Ga₄Ni₂ScLu (space group Amm2, No. 38); PBEsol+DMFT; γ 6.560 mJ/(mol K²)
Ag₂SrBa (space group Amm2, No. 38); r²SCAN; distance to the convex hull 8 meV atom⁻¹; crystal binding energy relative to isolated atoms 2.66 eV atom⁻¹; density of states at the Fermi level 0.68 per eV per atom; unenhanced Sommerfeld coefficient γ 6.40 mJ/(mol K²); density ρ 5.37 g/cm3
LaIr2GeAs (space group P4/nmm); r²SCAN; distance to the convex hull 0.0 meV atom⁻¹; crystal binding energy relative to isolated atoms 5.89 eV atom⁻¹; density of states at the Fermi level 0.34 per eV per atom; unenhanced Sommerfeld coefficient γ 4.05 mJ/(mol K²); density ρ 11.87 g/cm3; DFT+SOC formation energy -0.895 eV atom⁻¹
SnZrAu₂ (space group I4/mmm, No. 139); r²SCAN; distance to the convex hull 97 meV atom⁻¹; crystal binding energy relative to isolated atoms 4.36 eV atom⁻¹; density of states at the Fermi level 0.41 per eV per atom; unenhanced Sommerfeld coefficient γ 3.88 mJ/(mol K²); density ρ 12.67 g/cm3; DFT+SOC formation energy -0.416 eV atom⁻¹
Al₂AuZr (space group Cmcm, No. 63); r²SCAN; distance to the convex hull 50 meV atom⁻¹; crystal binding energy relative to isolated atoms 4.66 eV atom⁻¹; density of states at the Fermi level 0.58 per eV per atom; unenhanced Sommerfeld coefficient γ 5.44 mJ/(mol K²); density ρ 8.00 g/cm3; DFT+SOC formation energy -0.611 eV atom⁻¹
MnAg₂Sb₂S₆ (space group C2/m, No. 12); r²SCAN; vibrational entropy at 50 K 54 J/(mol K); vibrational entropy at 100 K 152 J/(mol K); vibrational entropy at 200 K 305 J/(mol K); vibrational entropy at 298 K 406 J/(mol K); vibrational entropy at 600 K 592 J/(mol K); vibrational entropy at 1000 K 732 J/(mol K)
Pd₂Ni₅ (space group Ibam, No. 72); r²SCAN; distance to the convex hull 113 meV atom⁻¹; crystal binding energy relative to isolated atoms 4.39 eV atom⁻¹; density of states at the Fermi level 1.08 per eV per atom; unenhanced Sommerfeld coefficient γ 17.85 mJ/(mol K²); density ρ 9.87 g/cm3
SmAu2Al2 (space group P4/nmm); r²SCAN (remark: 4f levels left out); distance to the convex hull 0.0 meV atom⁻¹; density of states at the Fermi level 0.43 per eV per atom; unenhanced Sommerfeld coefficient γ 5.05 mJ/(mol K²); density ρ 10.02 g/cm3; DFT+SOC formation energy -0.818 eV atom⁻¹
Zn₂Cu₂Mg₃P₄ (space group P3̄m1, No. 164); r²SCAN; distance to the convex hull 27 meV atom⁻¹; crystal binding energy relative to isolated atoms 3.15 eV atom⁻¹; density of states at the Fermi level 0.04 per eV per atom; unenhanced Sommerfeld coefficient γ 1.1 mJ/(mol K²); density ρ 4.22 g/cm3
Al₅Cu₂Sr (space group Immm, No. 71); r²SCAN; distance to the convex hull 0.0 meV atom⁻¹; crystal binding energy relative to isolated atoms 3.77 eV atom⁻¹; density of states at the Fermi level 0.25 per eV per atom; unenhanced Sommerfeld coefficient γ 4.64 mJ/(mol K²); density ρ 4.07 g/cm3
TaMoSSe3 (space group P3m1); PBEsol+DMFT; γ 9.066 mJ/(mol K²)
Ni₇Zr₂ (space group C2/m, No. 12); r²SCAN; distance to the convex hull 0.0 meV atom⁻¹; crystal binding energy relative to isolated atoms 5.29 eV atom⁻¹; density of states at the Fermi level 0.79 per eV per atom; unenhanced Sommerfeld coefficient γ 16.74 mJ/(mol K²); density ρ 8.66 g/cm3
Co₉YSi₂ (space group I4₁/amd, No. 141); r²SCAN; distance to the convex hull 96 meV atom⁻¹; crystal binding energy relative to isolated atoms 4.89 eV atom⁻¹; density of states at the Fermi level 0.70 per eV per atom; unenhanced Sommerfeld coefficient γ 19.8 mJ/(mol K²); density ρ 7.65 g/cm3
SnAlSc₄N (space group Cmcm, No. 63); r²SCAN; distance to the convex hull 88 meV atom⁻¹; crystal binding energy relative to isolated atoms 4.97 eV atom⁻¹; density of states at the Fermi level 0.08 per eV per atom; unenhanced Sommerfeld coefficient γ 1.40 mJ/(mol K²); density ρ 4.02 g/cm3; DFT+SOC formation energy -1.001 eV atom⁻¹
CuYBC (space group P4/nmm, No. 129); r²SCAN; distance to the convex hull 28 meV atom⁻¹; crystal binding energy relative to isolated atoms 5.89 eV atom⁻¹; density of states at the Fermi level 0.23 per eV per atom; unenhanced Sommerfeld coefficient γ 2.20 mJ/(mol K²); density ρ 5.78 g/cm3
GaCr₃C₂ (space group P6₃/mmc, No. 194), +0.5% [112̄0] uniaxial strain; PBEsol+DMFT; γ 22.452 mJ/(mol K²)
LiBiF6 (space group R-3); r²SCAN; C_V at 50 K 40.0 J/(mol K); C_V at 100 K 88.0 J/(mol K); C_V at 200 K 142.4 J/(mol K); C_V at 298 K 167.2 J/(mol K); C_V at 600 K 189.6 J/(mol K); C_V at 1000 K 196.0 J/(mol K)
Fe₈HfSc₃ (space group R3m, No. 160); r²SCAN; distance to the convex hull 0.0 meV atom⁻¹; crystal binding energy relative to isolated atoms 4.85 eV atom⁻¹; density of states at the Fermi level 0.28 per eV per atom; unenhanced Sommerfeld coefficient γ 7.9 mJ/(mol K²); density ρ 7.25 g/cm3; DFT+SOC formation energy -0.200 eV atom⁻¹
SnAu₅Sr₆ (space group Immm, No. 71); r²SCAN; distance to the convex hull 67 meV atom⁻¹; crystal binding energy relative to isolated atoms 3.35 eV atom⁻¹; density of states at the Fermi level 0.57 per eV per atom; unenhanced Sommerfeld coefficient γ 16.2 mJ/(mol K²); density ρ 7.87 g/cm3; DFT+SOC formation energy -0.741 eV atom⁻¹
Ga4TiO8 (space group C2/m); r2SCAN, harmonic; ω_upper/ω_lower of the lowest phonon gap (r2SCAN, 1 if none) 1; r2SCAN ZPE 73.1 meV atom⁻¹; vibrational contribution to the entropy at 298 K using the r²SCAN functional 221 J/(mol K)
a-La–Hf–Zr–O (16.6 at.% La, 13.4 at.% Hf, 6.1 at.% Zr and 63.9 at.% O); r2SCAN+rVV10 (remark: a learned potential made the glass); phonon entropy at 300 K 2.73 k_B per atom; zero-point vibrational energy 59.2 meV atom⁻¹
WSc₂N₄ (space group Pnma, No. 62); PET-MAD, harmonic, on a structure that the potential relaxed and DFT didn't; first phononic band gap edge ratio from a machine-learned interatomic potential (upper/lower, 1 when there is no gap) 1.24; zero-point energy from a machine-learned potential 74.4 meV atom⁻¹; vibrational entropy at 298 K by a learned potential 121.8 J/(mol K)
Ba4In6Bi7 (space group Im-3m); r2SCAN+rVV10; distance to the convex hull 54 meV atom⁻¹; crystal binding energy relative to isolated atoms 3.06 eV atom⁻¹; density of states at the Fermi level 0.28 per eV per atom; unenhanced Sommerfeld coefficient γ 11.1 mJ/(mol K²); density ρ 7.91 g/cm3; DFT+SOC formation energy -0.547 eV atom⁻¹
ZrAsTe (space group Immm); r²SCAN; distance to the convex hull 0.0 meV atom⁻¹; crystal binding energy relative to isolated atoms 4.63 eV atom⁻¹; density of states at the Fermi level 0.12 per eV per atom; unenhanced Sommerfeld coefficient γ 0.87 mJ/(mol K²); density ρ 6.74 g/cm3; DFT+SOC formation energy -1.015 eV atom⁻¹